First-principles data

crystal	space group	system	theory	remark	result
GaFe5	#12	-	hybrid DFT (HSE06)	-	calculated bandgap energy 0.00 eV
Cu2AgPt	#99	-	EAM (force field)	doubtful: it relaxed to a cell whose proportions differ from the given one's by over 8%	softest optical mode frequency at q = 0 (negative if unstable) 84.94 cm^-1
LiSmP4O12	C2/c	at 300 K	DFT (r2SCAN)	-	κ_L 3.2 W/m-K; isotopically pure κ_ph 3.2 W/m-K; lattice thermal conductivity at a grain size of 100 nm 2.3 W/m-K; lattice thermal diffusivity α_L 1.5 mm²/s; C_V/V 2.07 MJ/(m³ K); heat-capacity-weighted anharmonic phonon linewidth as a percentage of frequency 1.7
Pd6Y2B	#166	-	DFT (r2SCAN)	-	wavelength of the dip in R(λ) 480 nm; reflectivity at the dip 47 %